Simulation summary

Compound; Space group; Method; Result
Ti3AgS6; R-3; DFT-r2SCAN; unit cell volume (hexagonal axes, Z = 3) 588.0 Å³
Tl6PoO6; R-3; DFT-r2SCAN; "unit cell volume (hexagonal axes) 786.6 Å³; number of atoms in the cell 39"
BeNa2P2Pb; P3m1; DFT-r2SCAN; "cell volume 131.5 Å³; number of atoms in the cell 6"
GaNOZn; Pmn2_1; r²SCAN+rVV10; "volume of the conventional unit cell (8 atoms) 91.92 Å³; volume per atom 11.49 Å³"
Sr4Al5Ga; Amm2; PET-OMAD-S (machine-learned potential); "volume of the conventional unit cell 570.9 Å³; number of formula units Z 2"
BaCu2MgP2; P-3m1; SevenNet-0 (machine-learned potential); volume of the unit cell (6 atoms) 114.4 Å³
chlorargyrite (AgCl); -; PET-OMAD-S (machine-learned potential); unit cell volume (Z = 4) 161.5 Å³
PbBiO2Cl; Cmcm; revPBE; "cell volume 430.0 Å³; number of formula units Z 4"
AlN5Nb4; C2/m; DFT-PBE; "cell volume V 207.9 Å³; number of formula units Z 2"
Mg5ZnTe6; P-31m; DFT-HSE06; "cell volume 308.7 Å³; number of atoms in the cell 12"
Br2Ge2S2Zn; Pm; DFT-r2SCAN; cell volume V (7 atoms) 188.0 Å³
Br6SnTl2V; P2_1/c; r²SCAN+U+rVV10; volume of the conventional unit cell (20 atoms) 617.4 Å³
C2GaMn4Zn; P-6m2; DFT-r2SCAN; "unit cell volume 91.28 Å³; number of atoms in the cell 8"
S5Te2; P2_12_12_1; DFT-r2SCAN; "conventional cell volume (28 atoms) 759.4 Å³; volume per atom 27.12 Å³"
SrCu2ThS4; P2/m; DFT-r2SCAN; "unit cell volume (8 atoms) 189.2 Å³; volume per atom 23.65 Å³"
BaCu2GeSe4; P3_121; DFT-r2SCAN; "volume of the unit cell 600.7 Å³; number of atoms in the cell 24; volume per atom 25.03 Å³"
AuRbS2; P4/mbm; DFT-r2SCAN; "cell volume (8 atoms) 214.5 Å³; volume per atom 26.81 Å³"
AgAsMgO4; Cmcm; N12; unit cell volume (28 atoms) 332.6 Å³
AlGeSe; R-3m; r²SCAN+D4; "unit cell volume (hexagonal axes) 437.6 Å³; number of formula units Z 6"
Fe2PdRh5; I4/mmm; DFT-PBEsol; volume of the unit cell (16 atoms) 211.1 Å³
ordered Sc0.75Ga0.25N; Pmmm; DFT-PBEsol; "cell volume 86.13 Å³; number of atoms in the cell 8"
AgAuBi2Cd2; R3m; SevenNet-l3i5 (machine-learned potential); "unit cell volume (hexagonal axes) 471.4 Å³; number of formula units Z 3"
Zr2MoTe2; I4/mmm; optB86b-vdW; volume of the unit cell (10 atoms) 234.0 Å³
CuN2Ti3; P6_3/mmc; DFT-HSE06; "cell volume V 136.8 Å³; number of atoms in the cell 12"
AgCl12Sb2; P-1; rVV10; "unit cell volume 389.7 Å³; number of formula units Z 1; volume per atom 25.98 Å³"
Y2FeCoGe4; P1; DFT-r2SCAN; "cell volume 422.8 Å³; number of atoms in the cell 24; volume per atom 17.62 Å³"
BaMgLaBiO5; Imm2; MACE-MPA-0 (machine-learned potential); "unit cell volume 282.6 Å³; number of atoms in the cell 18; volume per atom 15.70 Å³"
AlBCu2Se4; I-4; DFT-HSE06; "unit-cell volume 310.5 Å³; number of formula units Z 2; volume per atom 19.40 Å³"
CdPb3Se4; I-42m; DFT-r2SCAN; conventional cell volume (16 atoms) 592.9 Å³
Ca5SeSrTe5; Cm; DFT-HSE06; unit cell volume (24 atoms) 773.8 Å³
O2Sn; Cc; MACE-MPA-0 (machine-learned potential); cell volume V (24 atoms) 553.6 Å³
Mg2CdSe3; Cmc21; r²SCAN+rVV10; unit-cell volume (24 atoms) 642.7 Å³